DFT results

DFT-r2SCAN predicts that Hf<sub>5</sub>S<sub>8</sub> (R-3m, rhombohedral) has a ΔE<sub>hull</sub> of 0.0 meV per atom, an atomization energy per atom of 6.04 eV/atom, a DOS at E<sub>F</sub> of 0.31 per eV per atom, a Sommerfeld constant without mass enhancement of 9.5 mJ/(mol K²), a D<sub>calc</sub> of 7.20 g cm⁻³ and a ΔE<sub>f</sub> with SOC of -1.772 eV/atom. DFT-r2SCAN predicts that Zr3Ge (I-4) has a ΔE<sub>hull</sub> of 25 meV per atom, an atomization energy per atom of 5.82 eV/atom, a DOS at E<sub>F</sub> of 1.07 per eV per atom, a Sommerfeld constant without mass enhancement of 10.12 mJ/(mol K²) and a D<sub>calc</sub> of 6.79 g cm⁻³.